First-principles data

r2SCAN meta-GGA run on γ-cupric molybdate in No. 2 finished: bulk modulus K = 93 GPa [measured: CuMoO4 (γ, P-1): bulk modulus 62 GPa (second-order Birch-Murnaghan fit, B' fixed at 4, high-pressure powder XRD)]
SevenNet-0 (machine-learned potential) run on tetragonal MgCu₂SnSe₄ in No. 82 finished: bulk modulus K = 49 GPa
r2SCAN+U run on monoclinic Ca₂NiVO₆ in No. 11 finished: bulk modulus K = 168 GPa
r2SCAN meta-GGA run on H-type La2Si2O7 in P-1 finished: bulk modulus K = 89 GPa
HSE06 hybrid DFT run on monoclinic V₂Ga₃ in No. 12 finished: bulk modulus K = 138 GPa
r2SCAN+rVV10 run on monoclinic Ca₂AgZn₃ in No. 8 finished: bulk modulus K = 54 GPa
r2SCAN+rVV10 run on trigonal InSb₃F₁₈ in No. 165 finished: bulk modulus K = 24 GPa
r2SCAN meta-GGA run on tetragonal Hf₂ZrGa in No. 123 finished: bulk modulus K = 111 GPa